Simulation summary

α-lanthanum metaborate, compare: structure by PBE against the same structure → E_PBE − E_PBE(lower structure in the trial's report) -13 meV atom⁻¹